Simulation summary

## NbTa3 in P42/mmc
HSEsol+SOC results
unit cell volume (8 atoms): 144.8 Å³

## Ti13Pt19N6 in Pm-3m
DFT-r2SCAN results
cell volume V (38 atoms): 515.3 Å³

## Co3Fe2NiO8 in C2/m
DFT-r2SCAN results
conventional cell volume: 272.4 Å³
number of atoms in the cell: 28
volume per atom: 9.730 Å³

## Bi4Cd4Sn in I-4
DFT-r2SCAN results
unit cell volume (Z = 2): 769.7 Å³

## AgLaOSe in P4/nmm
DFT (LDA) results
cell volume (8 atoms): 148.1 Å³
volume per atom: 18.51 Å³

## Y2ScTiGe2 in P42/mmc
DFT-r2SCAN results
unit-cell volume (Z = 2): 267.6 Å³

## P2Ru2Y in I4/mmm
optB88-vdW results
unit-cell volume: 159.6 Å³
number of formula units Z: 2

## Ga4N2PSb in P-4m2
DFT (LDA) results
volume of the unit cell: 134.2 Å³
number of formula units Z: 1
volume per atom: 16.77 Å³

## BiCuF4 in R-3m
DFT-PBE results
unit cell volume (hexagonal axes, Z = 3): 267.0 Å³

## Al3O6Sc in R3
DFT-PBE results
volume of the conventional unit cell (hexagonal axes): 284.3 Å³
number of atoms in the cell: 30
volume per atom: 9.478 Å³

## SrPdSb3 in I4mm
OFR2 results
unit-cell volume (Z = 2): 267.0 Å³

## CoGeO4 in Cmmm
DFT-r2SCAN results
unit-cell volume: 108.1 Å³
number of atoms in the cell: 12

## MgSTe5Zn5 in Pm
DFT-PBEsol results
cell volume V (Z = 1): 325.1 Å³

## CN2Ti2V in P3m1
DFT-PBEsol results
cell volume (Z = 1): 54.88 Å³

## Co2Rh9Zn in P4/mmm
DFT-r2SCAN results
unit cell volume (12 atoms): 160.6 Å³

## B6SiTi4 in P-6m2
DFT-r2SCAN results
unit-cell volume: 107.6 Å³
number of atoms in the cell: 11
volume per atom: 9.780 Å³